- ScAl3 (space group P63/mmc): r²SCAN Re ε_r at 633 nm wavelength -1.6, imaginary part of the dielectric function at 633 nm 30
- orthorhombic SnIn₂Pt₂IrY₃ (space group #38): r²SCAN density of states at the Fermi level with spin-orbit coupling 0.61 per eV per atom
- Dy(H2PO2)3 (space group C2/m), H vacancy, site 8j at 0.24 0.19 0.87: DD-RSH-CAM (remark: By its imaginary polar vibration the perfect crystal would distort at 0 K, and these numbers are for the undistorted form; 4f levels left out) donor level (+/0) above E_v 4.59 eV, donor level (+/0) below E_c 4.69 eV, acceptor level (0/−) above E_v 5.63 eV, acceptor level (0/−) below E_c 3.64 eV
- tetragonal ordered Mg₀.₅Zn₀.₅Se₀.₂₅Te₀.₇₅ (space group #115): PBEsol lowest zone-center optical phonon frequency (negative if imaginary) 36.55 cm⁻¹
- tetragonal Ti₅Se₄ (100)/tetragonal InGaP₂ (100) [zincblende (110)]: r²SCAN+rVV10 with HSE06 band edges (remark: this method failed a lab check: a barrier's change between two metals on one substrate) n-type SBH 0.50 eV, p-type SBH 1.28 eV
- Au4SnSiBi4 (space group Pm), +1.5% biaxial strain in the (001) plane: PBEsol distance from Si to its farthest first-shell neighbor 2.510 angstrom, (001) out-of-plane strain -2.125 %
- orthorhombic SnO (space group #61): HSE06 calculated direct band gap 2.46 eV, calculated band gap including spin-orbit coupling 2.22 eV; vs lab value: SnO (P4/nmm): smallest direct gap 2.27 eV, band gap 0.7 eV (indirect, optical absorption)
- rhombohedral Ga₃Ni₂CoGe (space group #166): r²SCAN maximum local magnetic moment 1.17 Bohr magnetons, saturation magnetic polarisation J_s 0.00 T, absolute DOS spin polarization at E_F 0.00 %, energetic preference for ferromagnetism over the lowest-lying alternative ordering -12.1 meV per magnetic atom
- trigonal BiSnIn₂Pd (space group #156): HSE06 bulk modulus 55 GPa
- YZrPd4Al2 (space group P-6m2): r²SCAN L* 68, a* value 4, yellowness (b*) -8, C* (CIELAB color) 9
- monoclinic Ru₅Mg (space group #5): r²SCAN E_form 0.03 eV/atom
- orthorhombic Bi₂SiO₅ (100)/rhombohedral Al₆Ge₅ (101̄1): r²SCAN+rVV10 shortest nearest-neighbor distance across the interface 1.74 angstrom, dipole-induced potential shift at the interface -0.842 eV
- monoclinic ThBaRb₂O₄ (space group #10): r²SCAN mean Bader atomic volume of rubidium 26.4 Å³, mean Bader atomic volume of barium 24.7 Å³, mean Bader atomic volume of thorium 19.2 Å³, mean Bader atomic volume of oxygen 17.4 Å³
- Sr3Ni4Ir2 (space group C2/m): r²SCAN magnitude of the Ni spin magnetic moment with spin-orbit coupling 0.26 Bohr magnetons, magnitude of the Ir spin magnetic moment with spin-orbit coupling 0.26 Bohr magnetons
- monoclinic In₂S₃ (space group #8): r²SCAN+rVV10 and r²SCAN Frohlich coupling strength for holes 3.46, E_bind of the hole polaron 77 meV, polaron-renormalised hole mass 2.9 m_e, effective longitudinal optical phonon frequency 21 meV
- Fr2FeSe2 (space group Ibam): r²SCAN+rVV10 energy above hull (E_hull) 30 meV atom⁻¹, mass per unit volume 6.09 g/cc, ΔE_f with SOC -1.009 eV/atom